r2SCAN run on ordered Ga0.25Al0.75N (Pmn21, #31) finished: binding energy Eb of the Frohlich hole polaron = 153 meV, Fröhlich binding energy for electrons = 70 meV
r2SCAN run on InGeS3 (P-31m, #162) finished: binding energy Eb of the Frohlich hole polaron = 56 meV, Fröhlich binding energy for electrons = 19 meV